formula & space group & system & functional & largest Mg–ligand distance in the first coordination shell [Å] & volume strain εV [%] \\
\hline
Mg₂MoO₅ (magnesium molybdenum oxide) & Cmcm, orthorhombic & at 15 GPa & DFT (r2SCAN) & 2.145 & -9.085 \\